ZnMgSeS (R3m, no. 160), nitrogen substituting for selenium (NSe), in the growth regime where the defect forms most readily by r2SCAN with HSE06 band edges (remark: further charges may be stable) → formation energy with Fermi level in mid gap 1.91 eV
Sr5SeS4 (C2/m, no. 12), chlorine substituting for sulfur (ClS), Wyckoff 4i, x = 0.4, y = 0, z = 0.1, growth conditions giving the defect its lowest formation energy by r2SCAN+rVV10 with HSE06 band edges (remark: further charges may be stable) → formation energy with Fermi level in mid gap -1.40 eV
copper magnesium tin selenide (Cu2MgSnSe4) (I-4, no. 82), lithium substituting for magnesium (LiMg), in the growth regime where the defect forms most readily by r2SCAN with HSE06 band edges → formation energy with Fermi level in mid gap 0.29 eV
beta-tantalum oxynitride, nitrogen vacancy (VN), in the growth regime where the defect forms most readily by r2SCAN with HSE06 band edges (remark: further charges may be stable) → formation energy with Fermi level in mid gap -0.05 eV
Ga4MgO7 (C2/c, no. 15), dysprosium substituting for magnesium (DyMg), in the growth regime where the defect forms most readily by r2SCAN with HSE06 band edges → formation energy with Fermi level in mid gap -0.76 eV
sulvanite copper niobium sulfide, hydrogen interstitial (H_i), in the growth regime where the defect forms most readily by r2SCAN with HSE06 band edges → formation energy with Fermi level in mid gap 1.97 eV
KNaLaNbO5 (P4/nmm), N on O's site, site 2c at 0.25 0.25 0.97, in the growth that favours it most by r2SCAN with HSE06 band edges → formation energy with Fermi level in mid gap 1.41 eV
Al3InP4 (P-43m, no. 215), indium antisite on the aluminum site (InAl), in the growth regime where the defect forms most readily by r2SCAN with HSE06 band edges → formation energy with Fermi level in mid gap 0.03 eV
La3AgSiSe7 (P63), La on Ag's site, in the growth that favours it most by r2SCAN with HSE06 band edges (remark: further charges may be stable) → formation energy with Fermi level in mid gap 1.83 eV
PbC12N4H10Br2 (P-1, no. 2), phosphorus substituting for nitrogen (PN), Wyckoff 2i, x = 0.49, y = 0.56, z = 0.47, at equilibrium with the decomposition phases by r2SCAN+rVV10 with HSE06 band edges → formation energy with Fermi level in mid gap 1.38 eV
strontium germanate (SrGeO3) (P-1, no. 2), carbon substituting for oxygen (CO), Wyckoff 2i, x = 0.31, y = 0.63, z = 0.67, growth conditions giving the defect its lowest formation energy by r2SCAN with HSE06 band edges (remark: further charges may be stable) → formation energy with Fermi level in mid gap 3.79 eV
Li2PtI6O18 (P3, no. 143), chlorine substituting for oxygen (ClO), Wyckoff position 3d (0.22, 0.12, 0.22), chemical potentials set by the host's decomposition products by r2SCAN with HSE06 band edges (remark: further charges may be stable) → formation energy with Fermi level in mid gap 2.15 eV
YSr2SbO6 (P2_1/c, no. 14), fluorine substituting for oxygen (FO), 4e position (0.19, 0.02, 0.27), grown under conditions most conducive to this defect by r2SCAN with HSE06 band edges → formation energy with Fermi level in mid gap 0.67 eV
columbite-type magnesium niobate, promethium substituting for magnesium (PmMg), in the growth regime where the defect forms most readily by r2SCAN with HSE06 band edges (remark: further charges may be stable) → formation energy with Fermi level in mid gap -0.11 eV
SnAg2BaSe4 (I222, no. 23), tin vacancy (VSn), in the growth regime where the defect forms most readily by r2SCAN+rVV10 with HSE06 band edges → formation energy with Fermi level in mid gap 0.52 eV
Na8CsB21O36 (I-4, no. 82), magnesium substituting for sodium (MgNa), 8g site at (0.1, 0.39, 0.95), under growth conditions most favorable to the defect by r2SCAN with HSE06 band edges (remark: further charges may be stable) → formation energy with Fermi level in mid gap 0.20 eV